With r2SCAN shifted to the HSE06 gap, we obtain for Ag8Te3Se [P1] a n_∞ of 3.58, an ε_inf of 12.9, an optical constant n at 589 nm of 4.33, a static electronic birefringence of 0.166, a 589 nm birefringence of 0.616 and a direct-transition absorption onset at α = 1 × 10⁴ cm⁻¹ of 0.75 eV.
With r2SCAN shifted to the HSE06 gap, we obtain for AgCaO8W2 [#2] a n_∞ of 2.45, an ε_inf of 6.00, a static electronic birefringence of 0.880, a 589 nm birefringence of 0.361, a direct-transition absorption onset at α = 1 × 10⁴ cm⁻¹ of 1.90 eV and a theoretical absorption edge offset above E_g of 0.27 eV.
With r2SCAN shifted to the HSE06 gap, we obtain for CaNpO6Sc [#163] a n_∞ of 2.07, an ε_inf of 4.30, an optical constant n at 589 nm of 2.15, a static electronic birefringence of 0.182, a 589 nm birefringence of 0.201 and an Abbe number (ν_d) of 18.
Calculations on Hf3Ni4Sb4 [#121] with r2SCAN shifted to the HSE06 gap yield a n_∞ of 4.12, an ε_inf of 17.0, an optical constant n at 589 nm of 5.12, a static electronic birefringence of 0.036, a 589 nm birefringence of 0.372 and a direct-transition absorption onset at α = 1 × 10⁴ cm⁻¹ of 1.35 eV.
Calculations on H4SiTe [#38] with r2SCAN+rVV10 shifted to the HSE06 gap yield a n_∞ of 1.94, an ε_inf of 3.76, an optical constant n at 589 nm of 2.02, a static electronic birefringence of 0.425, a 589 nm birefringence of 0.506 and an Abbe number (ν_d) of 17.
With r2SCAN shifted to the HSE06 gap, we obtain for BiIO6Pb [#149] a n_∞ of 2.16, an ε_inf of 4.65, an optical constant n at 589 nm of 2.25, a static electronic birefringence of 0.139, a 589 nm birefringence of 0.162 and an Abbe number (ν_d) of 15.
With r2SCAN shifted to the HSE06 gap, we obtain for AgF6HgIn [#102] a n_∞ of 1.61, an ε_inf of 2.59, an optical constant n at 589 nm of 1.65, a static electronic birefringence of 0.016, a 589 nm birefringence of 0.010 and a direct-transition absorption onset at α = 1 × 10⁴ cm⁻¹ of 2.63 eV.
With r2SCAN shifted to the HSE06 gap, we obtain for Li2CaRhF8 [Cmmm] a n_∞ of 1.59, an ε_inf of 2.53, an optical constant n at 589 nm of 1.62, a static electronic birefringence of 0.120, a 589 nm birefringence of 0.143 and a direct-transition absorption onset at α = 1 × 10⁴ cm⁻¹ of 3.12 eV.
With r2SCAN+rVV10 shifted to the HSE06 gap, we obtain for C11H7NO2 [#2] a n_∞ of 1.84, an ε_inf of 3.40, an optical constant n at 589 nm of 1.93, a static electronic birefringence of 0.369, a 589 nm birefringence of 0.442 and an Abbe number (ν_d) of 9.8.
Calculations on Br5Cs2OU [#107] with r2SCAN+U shifted to the HSE06 gap yield a n_∞ of 1.74, an ε_inf of 3.02, an optical constant n at 589 nm of 1.77, a static electronic birefringence of 0.011, a 589 nm birefringence of 0.008 and an Abbe number (ν_d) of 29.
With r2SCAN shifted to the HSE06 gap, we obtain for BiCaO6SbSr [#16] a n_∞ of 2.09, an ε_inf of 4.35, an optical constant n at 589 nm of 2.16, a static electronic birefringence of 0.008, a 589 nm birefringence of 0.008 and an Abbe number (ν_d) of 20.
With r2SCAN+rVV10 shifted to the HSE06 gap, we obtain for F3Sb [#12] a n_∞ of 1.68, an ε_inf of 2.84, an optical constant n at 589 nm of 1.71, a static electronic birefringence of 0.107, a 589 nm birefringence of 0.117 and an Abbe number (ν_d) of 39. Measurements on F3Sb (Ama2) find a refractive index of 1.667 (at 589 nm, greatest principal value).